Ta<sub>3</sub>IrN [No. 63] was studied in DFT-r2SCAN, where its volume of the conventional unit cell (Z = 4) equals 290.8 Å³.

Within DFT-PBE, ScInN2 [Cm] is found to have a volume of the conventional unit cell (24 atoms) of 295.0 Å³.

YPtZn [No. 107] was studied in PET-OMAD-S (machine-learned potential), where its volume of the conventional unit cell equals 111.6 Å³ and its number of atoms in the cell equals 6.

Sr<sub>4</sub>Pd<sub>2</sub>LiCuAs<sub>4</sub> [No. 44] was studied in DFT-r2SCAN, where its volume of the conventional unit cell (24 atoms) equals 561.9 Å³.

Within DFT-HSE06, Fe<sub>6</sub>AlGaGe<sub>4</sub> [No. 71] is found to have a volume of the conventional unit cell of 371.4 Å³ and a number of formula units Z of 2.

Sn<sub>2</sub>Ge<sub>2</sub>Hf<sub>3</sub>SiO<sub>16</sub> [No. 25] was studied in SevenNet-l3i5 (machine-learned potential), where its volume of the conventional unit cell equals 273.2 Å³ and its number of atoms in the cell equals 24.

Within DFT-HSE06, AlB2-type MnB<sub>2</sub> [No. 191] is found to have a volume of the conventional unit cell (3 atoms) of 24.80 Å³ and a volume per atom of 8.268 Å³.

Within DFT-r2SCAN, Sc<sub>2</sub>SbTe [No. 123] is found to have a volume of the conventional unit cell (Z = 1) of 101.6 Å³.

Within DFT-PBE, KMnAs [No. 129] is found to have a volume of the conventional unit cell of 148.3 Å³, a number of formula units Z of 2 and a volume per atom of 24.72 Å³.

Within DFT-r2SCAN, CsNa2YCl6 [R3] is found to have a volume of the conventional unit cell (hexagonal axes) of 888.5 Å³ and a number of formula units Z of 3.

PdNi<sub>2</sub> [No. 164] was studied in EAM (force field), where its volume of the conventional unit cell equals 74.82 Å³ and its number of formula units Z equals 2.

Cu<sub>3</sub>TaSe<sub>3</sub>S [No. 160] was studied in PET-OMAD-S+D3(BJ) (machine-learned potential), where its volume of the conventional unit cell (hexagonal axes, Z = 3) equals 480.3 Å³.